DFT results

Crystal	Symmetry	System	Theory	Remark	Result
ilmenite CdTiO3	-	p-type transport	r2SCAN+SOC	-	600 K Seebeck coefficient when doped to 1e+18 carriers per cubic centimeter 842 μV/K; 600 K Seebeck coefficient when doped to 1e+19 carriers per cubic centimeter 644 μV/K; 600 K Seebeck coefficient when doped to 1e+20 carriers per cubic centimeter 445 μV/K; 600 K Seebeck coefficient when doped to 1e+21 carriers per cubic centimeter 247 μV/K
Mg6PdO8	Fm-3m, No. 225	electrons in the conduction band	HSE06+SOC	-	600 K Seebeck coefficient when doped to 1e+18 carriers per cubic centimeter -652 μV/K; 600 K Seebeck coefficient when doped to 1e+19 carriers per cubic centimeter -454 μV/K; 600 K Seebeck coefficient when doped to 1e+20 carriers per cubic centimeter -260 μV/K; 600 K Seebeck coefficient when doped to 1e+21 carriers per cubic centimeter -97 μV/K
BaSrS2	R-3m, No. 166	electrons in the conduction band	r2SCAN+SOC	-	600 K Seebeck coefficient when doped to 1e+18 carriers per cubic centimeter -592 μV/K; 600 K Seebeck coefficient when doped to 1e+19 carriers per cubic centimeter -394 μV/K; 600 K Seebeck coefficient when doped to 1e+20 carriers per cubic centimeter -204 μV/K; 600 K Seebeck coefficient when doped to 1e+21 carriers per cubic centimeter -64 μV/K
Bi2TeS2	R3m, No. 160	p-type transport	HSE06+SOC	-	600 K Seebeck coefficient when doped to 1e+19 carriers per cubic centimeter 370 μV/K; 600 K Seebeck coefficient when doped to 1e+20 carriers per cubic centimeter 227 μV/K; 600 K Seebeck coefficient when doped to 1e+21 carriers per cubic centimeter 98 μV/K
Ca3Te2S	P-3m1, No. 164	electrons in the conduction band	r2SCAN+SOC	-	600 K Seebeck coefficient when doped to 1e+18 carriers per cubic centimeter -585 μV/K; 600 K Seebeck coefficient when doped to 1e+19 carriers per cubic centimeter -388 μV/K; 600 K Seebeck coefficient when doped to 1e+20 carriers per cubic centimeter -199 μV/K; 600 K Seebeck coefficient when doped to 1e+21 carriers per cubic centimeter -61 μV/K
Sr2GeS4	P2_1/m, No. 11	p-type transport	r2SCAN+SOC	-	600 K Seebeck coefficient when doped to 1e+18 carriers per cubic centimeter 646 μV/K; 600 K Seebeck coefficient when doped to 1e+19 carriers per cubic centimeter 448 μV/K; 600 K Seebeck coefficient when doped to 1e+20 carriers per cubic centimeter 254 μV/K; 600 K Seebeck coefficient when doped to 1e+21 carriers per cubic centimeter 84 μV/K
MgPtF6	R-3, No. 148	p-type transport	HSE06+SOC	The holes are so heavy that they may hop rather than move in bands, which the calculation assumes	600 K Seebeck coefficient when doped to 1e+18 carriers per cubic centimeter 858 μV/K; 600 K Seebeck coefficient when doped to 1e+19 carriers per cubic centimeter 660 μV/K; 600 K Seebeck coefficient when doped to 1e+20 carriers per cubic centimeter 461 μV/K; 600 K Seebeck coefficient when doped to 1e+21 carriers per cubic centimeter 260 μV/K
RhSnTe	P2_1/c, No. 14	electrons in the conduction band	HSE06+SOC	-	600 K Seebeck coefficient when doped to 1e+18 carriers per cubic centimeter -442 μV/K; 600 K Seebeck coefficient when doped to 1e+19 carriers per cubic centimeter -444 μV/K; 600 K Seebeck coefficient when doped to 1e+20 carriers per cubic centimeter -261 μV/K; 600 K Seebeck coefficient when doped to 1e+21 carriers per cubic centimeter -104 μV/K
RhIn3	P42/mnm	holes	HSE06+SOC	-	600 K Seebeck coefficient when doped to 1e+18 carriers per cubic centimeter -4 μV/K; 600 K Seebeck coefficient when doped to 1e+19 carriers per cubic centimeter -4 μV/K; 600 K Seebeck coefficient when doped to 1e+20 carriers per cubic centimeter -5 μV/K; 600 K Seebeck coefficient when doped to 1e+21 carriers per cubic centimeter -11 μV/K
K2Pt(CN)6	P-31m, No. 162	p-type transport	r2SCAN+SOC	The holes are so heavy that they may hop rather than move in bands, which the calculation assumes	600 K Seebeck coefficient when doped to 1e+18 carriers per cubic centimeter 758 μV/K; 600 K Seebeck coefficient when doped to 1e+19 carriers per cubic centimeter 560 μV/K; 600 K Seebeck coefficient when doped to 1e+20 carriers per cubic centimeter 360 μV/K; 600 K Seebeck coefficient when doped to 1e+21 carriers per cubic centimeter 152 μV/K
La3ZnAlS7	P6_3, No. 173	p-type transport	HSE06+SOC	-	600 K Seebeck coefficient when doped to 1e+18 carriers per cubic centimeter 649 μV/K; 600 K Seebeck coefficient when doped to 1e+19 carriers per cubic centimeter 451 μV/K; 600 K Seebeck coefficient when doped to 1e+20 carriers per cubic centimeter 259 μV/K; 600 K Seebeck coefficient when doped to 1e+21 carriers per cubic centimeter 99 μV/K
LaP7	P21/c	electrons	HSE06+SOC	-	600 K Seebeck coefficient when doped to 1e+18 carriers per cubic centimeter -625 μV/K; 600 K Seebeck coefficient when doped to 1e+19 carriers per cubic centimeter -427 μV/K; 600 K Seebeck coefficient when doped to 1e+20 carriers per cubic centimeter -233 μV/K; 600 K Seebeck coefficient when doped to 1e+21 carriers per cubic centimeter -73 μV/K
Ag2BiScSe4	P2/m, No. 10	electrons in the conduction band	r2SCAN+SOC	The undoped crystal's own electrons and holes change the coefficient by 10 μV/K or more up to 10¹⁸ per cm³ at 600 K and up to 10¹⁹ at 900 K, and the second set's often at heavier doping and lower temperature too. Those values hang on the gap, and on giving electrons and holes the same relaxation time. r2SCAN usually makes a gap too narrow. HSE06 gives these bands a gap of 0.70 eV	600 K Seebeck coefficient when doped to 1e+18 carriers per cubic centimeter -520 μV/K; 600 K Seebeck coefficient when doped to 1e+19 carriers per cubic centimeter -396 μV/K; 600 K Seebeck coefficient when doped to 1e+20 carriers per cubic centimeter -224 μV/K; 600 K Seebeck coefficient when doped to 1e+21 carriers per cubic centimeter -79 μV/K
CdIn4P4S	R3m, No. 160	p-type transport	r2SCAN+SOC	The undoped crystal's own electrons and holes change the coefficient by 10 μV/K or more up to 10¹⁸ per cm³ at 900 K, and the second set's often at heavier doping and lower temperature too. Those values hang on the gap, and on giving electrons and holes the same relaxation time. r2SCAN usually makes a gap too narrow. HSE06 gives these bands a gap of 1.28 eV	600 K Seebeck coefficient when doped to 1e+18 carriers per cubic centimeter 573 μV/K; 600 K Seebeck coefficient when doped to 1e+19 carriers per cubic centimeter 377 μV/K; 600 K Seebeck coefficient when doped to 1e+20 carriers per cubic centimeter 190 μV/K; 600 K Seebeck coefficient when doped to 1e+21 carriers per cubic centimeter 66 μV/K
SnP3	R-3m, No. 166	electrons in the conduction band	r2SCAN+SOC	The undoped crystal's own electrons and holes change the coefficient by 10 μV/K or more up to 10²¹ per cm³ at 300 K, up to 10²¹ at 600 K and up to 10²¹ at 900 K, and the second set's often at heavier doping and lower temperature too. Those values, of which some even have their sign reversed, hang on the overlap, and on giving electrons and holes the same relaxation time. r2SCAN can close a real gap. HSE06 gives these bands no gap	600 K Seebeck coefficient when doped to 1e+18 carriers per cubic centimeter 6 μV/K; 600 K Seebeck coefficient when doped to 1e+19 carriers per cubic centimeter 6 μV/K; 600 K Seebeck coefficient when doped to 1e+20 carriers per cubic centimeter 6 μV/K; 600 K Seebeck coefficient when doped to 1e+21 carriers per cubic centimeter 8 μV/K
CaMg2P2	P-3m1, No. 164	p-type transport	r2SCAN+SOC	-	600 K Seebeck coefficient when doped to 1e+18 carriers per cubic centimeter 572 μV/K; 600 K Seebeck coefficient when doped to 1e+19 carriers per cubic centimeter 377 μV/K; 600 K Seebeck coefficient when doped to 1e+20 carriers per cubic centimeter 208 μV/K; 600 K Seebeck coefficient when doped to 1e+21 carriers per cubic centimeter 95 μV/K
K2NaBP2	C2/m, No. 12	electrons in the conduction band	HSE06+SOC	-	600 K Seebeck coefficient when doped to 1e+18 carriers per cubic centimeter -706 μV/K; 600 K Seebeck coefficient when doped to 1e+19 carriers per cubic centimeter -507 μV/K; 600 K Seebeck coefficient when doped to 1e+20 carriers per cubic centimeter -311 μV/K; 600 K Seebeck coefficient when doped to 1e+21 carriers per cubic centimeter -126 μV/K
SrZnCl4	I41/a	electrons	r2SCAN+SOC	-	600 K Seebeck coefficient when doped to 1e+18 carriers per cubic centimeter -537 μV/K; 600 K Seebeck coefficient when doped to 1e+19 carriers per cubic centimeter -346 μV/K; 600 K Seebeck coefficient when doped to 1e+20 carriers per cubic centimeter -199 μV/K; 600 K Seebeck coefficient when doped to 1e+21 carriers per cubic centimeter -95 μV/K
monoclinic RbH2PO4	P2_1/m, No. 11	electrons in the conduction band	HSE06+SOC	-	600 K Seebeck coefficient when doped to 1e+18 carriers per cubic centimeter -492 μV/K; 600 K Seebeck coefficient when doped to 1e+19 carriers per cubic centimeter -296 μV/K; 600 K Seebeck coefficient when doped to 1e+20 carriers per cubic centimeter -122 μV/K
Sb2TeS2	R3m, No. 160	electrons in the conduction band	HSE06+SOC	-	600 K Seebeck coefficient when doped to 1e+18 carriers per cubic centimeter -478 μV/K; 600 K Seebeck coefficient when doped to 1e+19 carriers per cubic centimeter -290 μV/K; 600 K Seebeck coefficient when doped to 1e+20 carriers per cubic centimeter -124 μV/K
orthorhombic SrHfO3	Pnma, No. 62	p-type transport	r2SCAN+SOC	-	600 K Seebeck coefficient when doped to 1e+18 carriers per cubic centimeter 861 μV/K; 600 K Seebeck coefficient when doped to 1e+19 carriers per cubic centimeter 663 μV/K; 600 K Seebeck coefficient when doped to 1e+20 carriers per cubic centimeter 465 μV/K; 600 K Seebeck coefficient when doped to 1e+21 carriers per cubic centimeter 270 μV/K
InAlSeS2	Cmc2_1, No. 36	p-type transport	r2SCAN+SOC	-	600 K Seebeck coefficient when doped to 1e+18 carriers per cubic centimeter 722 μV/K; 600 K Seebeck coefficient when doped to 1e+19 carriers per cubic centimeter 524 μV/K; 600 K Seebeck coefficient when doped to 1e+20 carriers per cubic centimeter 328 μV/K; 600 K Seebeck coefficient when doped to 1e+21 carriers per cubic centimeter 150 μV/K
Y3AsO7	Cmcm, No. 63	electrons in the conduction band	r2SCAN+SOC	-	600 K Seebeck coefficient when doped to 1e+18 carriers per cubic centimeter -545 μV/K; 600 K Seebeck coefficient when doped to 1e+19 carriers per cubic centimeter -349 μV/K; 600 K Seebeck coefficient when doped to 1e+20 carriers per cubic centimeter -166 μV/K; 600 K Seebeck coefficient when doped to 1e+21 carriers per cubic centimeter -52 μV/K
SrAl2O4	P2_1, No. 4	electrons in the conduction band	r2SCAN+SOC	-	600 K Seebeck coefficient when doped to 1e+18 carriers per cubic centimeter -477 μV/K; 600 K Seebeck coefficient when doped to 1e+19 carriers per cubic centimeter -282 μV/K; 600 K Seebeck coefficient when doped to 1e+20 carriers per cubic centimeter -112 μV/K